First-principles data

As measured, BaZnBi2 (I4/mmm) has a density of 7.98 g/cm³ (SrZnBi2 type, single crystal, X-ray density, X-ray diffraction).
Task: estimate the r2SCAN+rVV10 result for BaZnBi₂ (I4/mmm, no. 139).
Answer: crystal density 8.15 g cm⁻³, formation energy ΔEcp relative to the most competing phases 1 meV per atom, cohesion energy 2.87 eV atom⁻¹ and D(EF) 0.14 per eV per atom

Q: What does PET-MAD-S 1.6 (machine-learned potential) give for luzonite Ga₃AlAs₄?
A: The cell volume per atom is 22.8 A^3/atom.